DFT results

- La2MgO2 in I4/mmm: mBEEF volume of the conventional unit cell 240.8 Å³, number of formula units Z 2
- AcDyRb₂Se₄ in P2/m, #10: r2SCAN+rVV10 volume of the conventional unit cell 263.8 Å³, number of atoms in the cell 8
- Sn₂Ru₃Sc₃Si in P-62m, #189: r²SCAN volume of the conventional unit cell (9 atoms) 157.4 Å³
- ordered CsTa₀.₄Nb₀.₆O₂F₂ in Pc, #7: r²SCAN volume of the conventional unit cell 1015 Å³, number of atoms in the cell 60